Mg4H2O5 (P-3m1, no. 164) by PBE+D3(BJ) => cell volume 94.01 Å³, number of formula units Z 1, volume per atom 8.546 Å³
Mg2Al5 (C2/m) by PET-OMAD-S (machine-learned potential) => volume of the conventional unit cell 248.1 Å³, number of atoms in the cell 14, volume per atom 17.72 Å³
InVO4 (Cmcm, no. 63) by DFT-r2SCAN => conventional cell volume (24 atoms) 325.4 Å³
Al4Se3S2 (C2/m, no. 12) by r²SCAN+SOC => unit cell volume 353.5 Å³, number of formula units Z 2, volume per atom 19.64 Å³
ZnInAlSe3Te (P1, no. 1) by DFT-PBEsol => cell volume (Z = 1) 185.8 Å³
GaSb by LAK => cell volume (Z = 4) 245.0 Å³
SrLaAgSe3 (Cmcm, no. 63) by DFT (LDA) => cell volume (Z = 4) 614.8 Å³
SrZnFe(PO4)2 (P-1, no. 2) by DFT-HSE06 => cell volume V 315.4 Å³, number of formula units Z 2